| compound | space group | system | functional | lowest optical phonon at the zone centre (negative if imaginary) [cm⁻¹] |
|---|---|---|---|---|
| HfPt2Si2 | I4/mmm | - | LDA | -59.04 |
| CS14 | R-3m | at 4.5 GPa | rVV10 | 38.42 |
| tetragonal NbSbZr | I4/mmm | biaxially strained by +1% in the (100) plane | PET-MAD-S 1.6 (machine-learned potential) | 77.44 |
| chalcopyrite P2SiZn | - | - | PBEsol | 98.72 |
| tetragonal BCu2GaS4 | I-4 | +4.5% strain along [100], no Poisson relaxation | PBEsol | 82.13 |
| LiK2BiI6 | R3 | - | WC | 23.75 |
| monoclinic Mn6SSe2Te3 | Pm | cell parameters taken from Mg6SSe2Te3 | r2SCAN | 36.98 |
| trigonal AsGa6P2Sb3 | P3m1 | under uniaxial strain of +1.2% in the [0001] direction | PET-MAD-S 1.6 (machine-learned potential) | 34.93 |